Computed values

compound	space group	method	mean distance from Zn to its 8 nearest neighbours [Å]	mean distance from Cd to its 8 nearest neighbours [Å]
Ba8Zn3Cd	C2/m	r2SCAN	3.516	3.563